Calculated properties

| Compound | Space group | Method | Unit-cell volume [Å³] | Number of formula units Z | Volume per atom [Å³] |
|---|---|---|---|---|---|
| KRbO | P4/nmm, no. 129 | DFT-r2SCAN | 142.4 | 2 | 23.73 |